1. K2Be(SO4)2 (space group P-4): HSE06 cell volume V (Z = 1) 196.7 Å³
2. Zn₃Pt₄CaSr₂ (space group #115): r²SCAN cell volume 208.9 Å³, number of atoms in the cell 10
3. Ag2ZnBr4 (space group P-42m): BLYP volume of the conventional unit cell (Z = 1) 225.9 Å³
4. Sn₃SrBa₂O₉ (space group #123): r²SCAN unit-cell volume (15 atoms) 207.9 Å³